Simulation summary

ScSr<sub>2</sub>F<sub>7</sub> (P2<sub>1</sub>/c, #14), neutral vacant strontium site, site 4e at 0.24 0.06 0.32, Sr-rich
functional: DFT-r2SCAN
unrelaxed formation energy: 15.66 eV
change of net moment: 2 μB

GaIn<sub>2</sub>As<sub>3</sub> (I-4m2, #119), neutral vacant gallium site, Ga-rich
functional: r2SCAN+rVV10
remark: ends as As on Ga's site beside a vacancy of As
unrelaxed formation energy: 3.85 eV